crystal  symmetry  functional  remark  total magnetic moment per atom [μ_B/atom]
Sr2NiMnO6  P-3m1  r²SCAN+U  -  0.00
SrLaLuO4  Pmc21  r²SCAN+rVV10  -  0.00
Rb2CoH5  Fmm2  DFT-r2SCAN  -  0.00
NaTmO2  R-3m  DFT-r2SCAN  4f moments left out  0.00
Na3TiPt2  P4/mmm  DFT-r2SCAN  -  0.00
AgAuBr4  Ibam  r²SCAN+rVV10  -  0.00
NaAlSi2S6  Cc  DFT-r2SCAN  -  0.00
Ca7Mn3F20  R-3m  r²SCAN+U  -  0.00
Ta2Ni5  C2/m  DFT-PBE  -  0.00
Zr2ReRu5B  I4mm  DFT-r2SCAN  -  0.00
BeTh2O5  Cm  DFT-HSE06  -  0.00
HfWB2  Amm2  DFT-PBEsol  -  0.00
Cs6OTeBr2  R3  r²SCAN+rVV10  -  0.00
BaSn2(BO3)2  P-3  DFT-r2SCAN  -  0.00
AlN  Fm-3m  DFT-r2SCAN  -  0.00
GdPdAl2  Cmcm  DFT-r2SCAN  -  1.89